Q: What does r2SCAN, without spin-orbit coupling, over all directions give for Al2ZnSe2S2 in C2?
A: The average electron effective mass is 0.31 m_e.

Q: What does r2SCAN give for CsNiCuH6 in P312?
A: The average electron effective mass is 0.53 m_e.

Task: estimate the r2SCAN+U result for CrTl2NaF6 in Fm-3m.
Answer: average electron effective mass 0.80 m_e

Task: estimate the r2SCAN result for elpasolite AlKCs2F6.
Answer: average electron effective mass 0.46 m_e